DFT results

compound	symmetry	case	theory	remark	result
Y3CuO6	P-1	interstitial O	r²SCAN with HSE06 band edges	further charges may be stable	zero-phonon line for hole capture in charge state -1 1.77 eV; reorganization energy for hole capture by the q = -1 defect 1.45 eV
strontium calcium platinum oxide Sr7CaPt2O12	R32	(02-21) face, terminated by O (out of Sr2O2), with O and Sr beneath, from the bulk band edges	r2SCAN	-	VBM depth below vacuum 4.45 eV
MgZr2S4	P2/m	-	r2SCAN	-	R at λ = 450 nm 32 %; R at λ = 550 nm 16 %; R at λ = 633 nm 9 %; R at λ = 650 nm 12 %
K5CmMo4O16	P2/m	-	r2SCAN	-	enthalpy of formation -2.42 eV/atom
calcium lead selenide CaPb4Se5	R-3m	-	AMSET without the carriers' screening of phonons (r²SCAN's bands fitted to HSE06's, with spin-orbit coupling)	-	μh (AMSET, 600 K) 74 cm²/Vs; (S²σ)_max for hole doping (AMSET, T = 600 K) 2.5 μW/(cm K²); thermoelectric power from AMSET for 10¹⁹ holes/cm³ at 600 K 162 uV/K; p-type zT_max at 600 K for an assumed κ_lat 0.14; second-best-axis μp at 600 K computed with AMSET 95 cm²/Vs; polar optical phonon scattering rate of holes in the pure crystal at 600 K 129.1 per ps
C20H11N3	P-1	-	r²SCAN+rVV10 shifted to the HSE06 gap	-	n∞ 2.19; electronic part of the relative permittivity (εel) 4.79; refractive index at 589 nm 3.20; long-wavelength Δn 1.186; birefringence at a wavelength of 589 nm 3.047; optical absorption edge at 1 μm⁻¹ (direct transitions only) 2.03 eV
lithium silver oxide LiAgO2	P4_2/mmc	-	r2SCAN	-	distance to the convex hull 0.0 meV/atom; cohesive energy 3.43 eV/atom; crystal density 5.29 g/cm^3
bismuthinite (bismuth sulfide)	-	missing Bi atom, 4c (0.01, 0.25, 0.17)	r²SCAN+rVV10 with HSE06 band edges	-	trap level Et − Ev (3+/+) 0.66 eV; trap depth Ec − Et (3+/+) 1.33 eV; trap level Et − Ev (+/3-) 1.10 eV; trap depth Ec − Et (+/3-) 0.89 eV
LiNiPO4	Pnma	-	r²SCAN+U	-	distance to the convex hull 0.0 meV/atom; crystal density 3.88 g/cm^3
Na2BiSbSe4	P2_1/c	-	r2SCAN	-	cell volume per atom 26.7 Å3/atom
AgCu5 intermetallic	P4/mmm	-	HSE06	-	frequency of the lowest Γ-point optical mode (negative values denote imaginary frequencies) 72.81 cm^-1
silver tin arsenide AgSn5As4	I4/mmm	-	r2SCAN	-	interband part of Im ε(ω) at a photon energy of 3 eV 12; interband part of Im ε(ω) at a photon energy of 5 eV 2.7
calcium ruthenium oxide Ca4Ru2O9	P2_1/c	-	r2SCAN	-	mean Bader charge on calcium atoms 1.59 e; mean Bader charge on ruthenium atoms 2.11 e; mean Bader charge on oxygen atoms -1.18 e
R-3c Zr3O(0001) on R-3m Ba3V2O8(0001)	-	-	r²SCAN+rVV10	-	shortest film–substrate distance 2.28 Å; dipole potential step across the interface 3.82 eV
PbCl2-type thorium disulfide	Pnma	-	LDA	-	computed band-gap energy 0.65 eV
CaAgAs	Pnma	-	r2SCAN	-	total magnetic moment per atom 0.00 μB/atom
Sr6Rh2Ag	P-31m	-	r2SCAN	-	unscreened free-carrier plasma energy ħω_p 2.21 eV; smallest principal Drude plasma energy ħω_p 2.09 eV; position of the lowest plasmon resonance 5.15 eV; −ε′/ε″ (633 nm) 0.39; fraction of incident sunlight absorbed by an opaque specimen 45 %; visible light transmittance of a 10 nm film 45 %
molybdenum iridium silicide MoIrSi	Pnma	-	r2SCAN	-	partial DOS of Mo 4d states at EF per eV and Mo atom 0.52; partial DOS of Ir 5d states at EF per eV and Ir atom 0.19; partial DOS of Si 3p states at EF per eV and Si atom 0.045
Ba2Ir2RhAuB4	C222	-	PET-OMat-S (machine-learned potential)	-	frequency of the lowest Γ-point optical mode (negative values denote imaginary frequencies) 67.00 cm^-1
GdPuBr6	C2	-	r²SCAN+rVV10 shifted to the HSE06 gap	-	optical absorption edge at 1 μm⁻¹ (direct transitions only) 3.75 eV; computed absorption edge offset above Eg 0.35 eV; optical absorption edge at 10 μm⁻¹ (direct transitions only) 5.82 eV; 589 nm absorption coefficient due to k-conserving transitions 0.00 per μm; η_max of an ideal 0.5 μm thick solar cell (direct transitions only) 0.3 %
MgYAu2 intermetallic	P4/mmm	neutral missing Y atom, cell size N_atoms = 32	r2SCAN	-	maximum change in position of a host atom 0.316 Å
Cu2Fe3Sn(PO4)6	P1	-	HSE06	-	computed band-gap energy 0.21 eV
TiNb4MoGa2 intermetallic	P-4m2	-	r2SCAN	the magnetic order is undecided	maximum local magnetic moment 0.18 Bohr magnetons; μ0M 0.00 T; abs(P(EF)) 0.00 %; energetic preference for ferromagnetism over the lowest-lying alternative ordering -2 meV per magnetic atom
titanium molybdenum tungsten carbide Ti4MoWC4	Pm	biaxial ε∥ = -1.5%, (001) plane	PBEsol	-	computed band-gap energy 0.00 eV